DFT results

monoclinic LaMg$_3$Pd$_2$ [C2/m] / DFT (r2SCAN) / energy above the ground-state hull: 61 meV per atom / cohesive energy: 3.42 eV per atom / DOS at the Fermi level: 0.48 per eV per atom / band value of the electronic specific heat coefficient: 6.78 mJ/(mol K²) / crystallographic density D$_x$: 5.33 g/cm³
trigonal SrMg$_2$InSn$_2$ [P$\bar{3}$m1] / DFT (r2SCAN) / energy above the ground-state hull: 84 meV per atom / cohesive energy: 2.72 eV per atom / DOS at the Fermi level: 0.41 per eV per atom / band value of the electronic specific heat coefficient: 5.88 mJ/(mol K²) / crystallographic density D$_x$: 4.93 g/cm³ / SOC-corrected formation energy: -0.365 eV per atom
rhombohedral Pt$_3$Cd$_2$Ga [R$\bar{3}$m] / DFT (r2SCAN) / energy above the ground-state hull: 0.0 meV per atom / cohesive energy: 4.18 eV per atom / DOS at the Fermi level: 0.23 per eV per atom / band value of the electronic specific heat coefficient: 3.24 mJ/(mol K²) / crystallographic density D$_x$: 14.23 g/cm³ / SOC-corrected formation energy: -0.477 eV per atom
tetragonal VWN [P4/nmm] / DFT (r2SCAN) / energy above the ground-state hull: 192 meV per atom / cohesive energy: 6.52 eV per atom / DOS at the Fermi level: 0.41 per eV per atom / band value of the electronic specific heat coefficient: 2.85 mJ/(mol K²) / crystallographic density D$_x$: 12.41 g/cm³ / SOC-corrected formation energy: -0.705 eV per atom
τ-Ni$_{21}$Al$_2$B$_6$ / DFT (r2SCAN) / energy above the ground-state hull: 0.0 meV per atom / cohesive energy: 5.23 eV per atom / DOS at the Fermi level: 0.53 per eV per atom / band value of the electronic specific heat coefficient: 36.0 mJ/(mol K²) / crystallographic density D$_x$: 8.08 g/cm³
monoclinic Hf$_2$Cr$_3$Mn [C2/m] / DFT (r2SCAN) / energy above the ground-state hull: 61 meV per atom / cohesive energy: 4.39 eV per atom / DOS at the Fermi level: 0.68 per eV per atom / band value of the electronic specific heat coefficient: 9.66 mJ/(mol K²) / crystallographic density D$_x$: 9.85 g/cm³ / SOC-corrected formation energy: 0.010 eV per atom
orthorhombic Y$_4$NiPd$_3$ [Pmm2] / DFT (r2SCAN) / energy above the ground-state hull: 11 meV per atom / cohesive energy: 4.95 eV per atom / DOS at the Fermi level: 0.65 per eV per atom / band value of the electronic specific heat coefficient: 12.32 mJ/(mol K²) / crystallographic density D$_x$: 6.99 g/cm³
hexagonal TiAl$_5$ [P6$_3$22] / DFT (r2SCAN) / energy above the ground-state hull: 89 meV per atom / cohesive energy: 3.98 eV per atom / DOS at the Fermi level: 0.40 per eV per atom / band value of the electronic specific heat coefficient: 5.64 mJ/(mol K²) / crystallographic density D$_x$: 3.17 g/cm³